DFT results

With HSE06+SOC, we obtain for n-type carriers in monoclinic TiO(SO₄) in C2/c a thermopower at 300 K for a doping level of 1e+18 cm⁻³ of -629 μV/K, a thermopower at 300 K for a doping level of 1e+19 cm⁻³ of -432 μV/K, a thermopower at 300 K for a doping level of 1e+20 cm⁻³ of -250 μV/K and a thermopower at 300 K for a doping level of 1e+21 cm⁻³ of -127 μV/K.

Calculations on a complex of a H interstitial and a vacancy on the In sublattice (Hᵢ–V(In)) in monoclinic InGaZnO₄ in P2/m (ordered arrangement of the alloy atoms) with HSE06 (remark: v_In–H_i(+2) can rearrange into a lower defect; the host may rearrange around v_In–H_i(+2); shallow levels aren't counted) yield a highest thermodynamically stable charge state of 2 e.

Calculations on monoclinic La₅Si₂ in C2/c with r2SCAN yield a ⟨q_Bader⟩(La) of 0.80 e and a ⟨q_Bader⟩(Si) of -2.01 e.

With r²SCAN with HSE06 band edges, we obtain for a vacancy on the Si sublattice (V(Si)) in triclinic Ru₃Al₂Si₃ in P-1 (Wyckoff position 2i (0.27, 0.03, 0.52), at the chemical potential limit that most favours the defect) a formation energy E_f of the defect with charge 0 for a Fermi level at the top of the valence band of 1.76 eV, a formation energy E_f of the defect with charge -1 for a Fermi level at the top of the valence band of 1.77 eV, a formation energy E_f of the defect with charge -2 for a Fermi level at the top of the valence band of 1.77 eV, a formation energy E_f of the defect with charge -3 for a Fermi level at the top of the valence band of 1.79 eV and a formation energy E_f of the defect with charge -4 for a Fermi level at the top of the valence band of 1.82 eV.

Calculations on monoclinic Y₂SnS₄ in C2/m with LDA (remark: without LO-TO splitting) yield a highest phonon wavenumber at q = 0 (without LO–TO splitting) of 299 1/cm.

With r²SCAN+rVV10, we obtain for tetragonal BaCuBr₄ in I-4m2 an electron band mass of 6.80 m₀.

With PBEsol, we obtain for orthorhombic BaHgSe₂ in Amm2 (+2% uniaxial deformation along [100], cell otherwise fixed) a lowest Γ-point phonon frequency excluding acoustic modes (imaginary reported as negative) of 25.33 1/cm.

Calculations on ferroelectric NaNO₂ with r2SCAN yield an ε_s of 4.5. In the lab, it shows a static permittivity of 8 (298 K, at 1 kHz).

With r2SCAN, we obtain for monoclinic MgGaSn₄ in P2₁/c an absorptive part of the interband relative permittivity at 3 eV of 9.8 and an absorptive part of the interband relative permittivity at 5 eV of 2.4.

With r2SCAN, we obtain for orthorhombic Hf₃V₂Ga₆ in Pmmn a ⟨q_Bader⟩(Hf) of 1.33 e, a ⟨q_Bader⟩(V) of 0.56 e and a ⟨q_Bader⟩(Ga) of -0.85 e.

Calculations on orthorhombic Ni₆GaB₂ in Immm with r2SCAN yield an absorptive part of the interband relative permittivity at 0.5 eV of 115, an absorptive part of the interband relative permittivity at 0.75 eV of 72, an absorptive part of the interband relative permittivity at 1 eV of 49, an absorptive part of the interband relative permittivity at 1.25 eV of 33, an absorptive part of the interband relative permittivity at 1.5 eV of 26 and an absorptive part of the interband relative permittivity at 2 eV of 22.

With r2SCAN, we obtain for monoclinic IrZn in C2/m a shear elastic modulus of 85.1 GPa, a Young's modulus E of 225 GPa, a Poisson's ratio σ of 0.33, a volumetric mass density of 15.4 g/cm3, a bulk modulus under hydrostatic loading of 215 GPa and a universal anisotropy index A^U of 0.33.

With r2SCAN, we obtain for tetragonal RaMnSbF in P4/nmm a Weiss constant θ of -1540 K.

Calculations on hexagonal LuAuSi in P-6m2 with r2SCAN yield a 11 component of the elastic stiffness tensor in Voigt notation of 242 GPa, a 12 component of the elastic stiffness tensor in Voigt notation of 102 GPa, a 13 component of the elastic stiffness tensor in Voigt notation of 68.3 GPa, a 33 component of the elastic stiffness tensor in Voigt notation of 140 GPa and a 44 component of the elastic stiffness tensor in Voigt notation of 80.9 GPa.

With PET-OMat-S (machine-learned potential), we obtain for a neutral Ta vacancy (site 2 of 3) in Ta5WC6 in C2/m (36-atom cell, from the pure elements) a formation energy of 3.01 eV.

With r²SCAN+rVV10, we obtain for monoclinic Tl₃Ca₂NpSe₆ in C2/m a spacing between the uppermost valence band and the next one of like spin of 0.69 eV.

Calculations on monoclinic SrNb₂O₆(101) on a hexagonal Si₃N₄(11-20) substrate with r²SCAN+rVV10 yield a W_sep of 1.25 J m-2, a shortest distance across the interface of 1.61 Å and an interface dipole Δ of -0.398 eV.

With r2SCAN, we obtain for trigonal CaCdSe₂ in P3m1 a ΔH_f of -1.48 eV per atom.

With r2SCAN, we obtain for Y2Pd6As3 in P-62m an unscreened intraband plasma energy of 2.95 eV, a minimum unscreened plasma energy over polarizations of 2.80 eV, a lowest bulk plasmon energy of 11.77 eV, a negative of the ratio of the real to the imaginary part of the permittivity at 633 nm of 0.00, a solar absorptance α_s (opaque) of 43 % and a VLT (10 nm film) of 25 %.

Calculations on orthorhombic ordered Rb₀.₅Na₀.₅NH₂ in Pnma with r²SCAN+rVV10 yield an electric field gradient (EFG) V_zz at rubidium nuclei of -2.79 ×10²¹ V/m², a η_Q(Rb) of 0.66, a modulus of the rubidium nuclear quadrupole coupling e²Qq/h of 9.01 MHz, a max. NQR freq. (Rb) of 4.82 MHz, an electric field gradient (EFG) V_zz at sodium nuclei of -0.89 ×10²¹ V/m² and a η_Q(Na) of 0.13.

With AM05, we obtain for orthorhombic Sc₂NiBi in Amm2 a ΔH_f of -0.45 eV per atom.

With r²SCAN+rVV10 with HSE06 band edges, we obtain for the cubic BaZrO₃(100)/tetragonal InGaAs₂(001) [zincblende (100)] interface, fit 3 a VBO (film relative to the substrate) of -2.64 eV and a CBO (film relative to the substrate) of 1.48 eV.

With r2SCAN, we obtain for cubic Zr₆CuZn in Pm-3 a real part of the relative permittivity at 633 nm of -11 and an imaginary part of the dielectric function at 633 nm of 24.

Calculations on YRh2NiB in P4/mmm (+2% uniaxial strain along [100]) with HSE06 yield a lowest Γ-point phonon frequency excluding acoustic modes (imaginary reported as negative) of 94.39 1/cm.

Calculations on cubic Ca₂NiCuH₆ in Fm-3m with r2SCAN yield a K_0 of 90 GPa.

Calculations on monoclinic Rb₂MnSc₂Se₆ in C2/m with HSE06 yield a calculated lowest direct bandgap of 0.75 eV.

With HSE06, we obtain for rhombohedral AlB₄P₅ in R3m a ΔH_f of -0.35 eV per atom.

With r²SCAN+rVV10, we obtain for monoclinic Sr₅RhCl₅ in C2/m a spacing between the uppermost valence band and the next one of like spin of 0.04 eV.

Calculations on an O self-interstitial (Oᵢ) in zircon-type ScVO₄ in I4₁/amd with r²SCAN with HSE06 band edges yield a 300 K emission peak width (FWHM) for capture of a VBM hole by the -2 charge state of 0.67 eV.

Calculations on Ca3PI3 in Pmm2 with PET-MAD-S 1.6+D3(BJ) (machine-learned potential) (remark: without LO-TO splitting) yield a highest phonon wavenumber at q = 0 (without LO–TO splitting) of 302 1/cm.

With r2SCAN, we obtain for Ba2ZnMoN4 in Pmmn an electron occupation of the 2p subshell per nitrogen atom of 4.4 and a DOS-weighted average of E − E_VBM over occupied N 2p states of -2.08 eV.

Calculations on cubic K₃Zn₄F₁₂ in Im-3m with r2SCAN yield an electric field gradient (EFG) V_zz at potassium nuclei of 0.25 ×10²¹ V/m², a η_Q(K) of 0.00, a modulus of the potassium nuclear quadrupole coupling e²Qq/h of 0.370 MHz, a max. NQR freq. (K) of 0.185 MHz, an electric field gradient (EFG) V_zz at zinc nuclei of 0.39 ×10²¹ V/m² and a η_Q(Zn) of 0.00.